First-principles data

When I41/amd Sn(110) on Fm-3m NaBr(100) is calculated with r2SCAN+rVV10, the smallest cross-interface atomic separation is 3.44 Å and the dipole-induced potential shift at the interface is 0.212 eV.

We ran GW (G0W0@r2SCAN) on chalcopyrite-type BeSiP2 and found that its calculated E_gap is 2.11 eV.

We ran r2SCAN+rVV10 on TeSeBr (space group Cmcm) and found that its width of the energy range where the principal components of Re ε differ in sign is 3.36 eV and its mean imaginary dielectric constant ε₂ due to interband transitions at wavelengths of 800 to 2500 nm is 0.55.

When Pd2AgZn9 (space group P4/mmm) is calculated with r²SCAN, the bulk elastic modulus is 120 GPa.